DFT results

Task: estimate the r2SCAN+rVV10 result for NbRu(101) (P4/mmm) on a CdF2(110) (Fm-3m) substrate.
Answer: shortest nearest-neighbor distance across the interface 2.00 angstrom and interface dipole Δ 0.713 eV

Task: estimate the r2SCAN+rVV10 result for TiW(100) (Fd-3m) [bcc (100)] on a Mg2PN3(100) (Cmc2_1) substrate.
Answer: shortest nearest-neighbor distance across the interface 2.05 angstrom and interface dipole Δ 2.18 eV